## Ag$_{14}$Te [P4/nmm]
r²SCAN+rVV10 results
bulk modulus: 97 GPa

## K$_2$CaZnF$_6$ [Fm-3m]
BEEF-vdW results
m$_e$*: 0.57 m₀

## Cd3MnTe4 [R3m], no spin
SCAN results
remark: doubtful: it includes the strain energy of another functional's geometry
energy difference ΔE with respect to the ferromagnetically initialised state: 3058 meV per Mn atom

## α-KHF$_2$
PBE+D3 results
remark: the highest polar mode's
long-wavelength transverse optical (TO) phonon frequency: 1455 1/cm

## Li$_3$BaSn$_2$ [C2/m]
r2SCAN meta-GGA results
net spin moment: 0.00 μB per atom

## NaGaGeO$_4$ [R3]
r2SCAN meta-GGA results
modulus of elasticity in shear: 26 GPa
Young's modulus E: 68 GPa

## BaPt$_4$Ge$_4$ [I4/m]
r2SCAN meta-GGA results
σ$_{abs}$/V for a small spherical nanoparticle in water at λ = 400–700 nm: 12 μm²/μm³
σ$_{abs}$/V for a small spherical nanoparticle in water at λ = 700–1350 nm: 5.1 μm²/μm³

## La$_2$NiN$_2$ [I4/mmm]
HSE12 results
wavenumber of the lowest-lying optical phonon at the Brillouin zone centre (negative if imaginary): 107.0 1/cm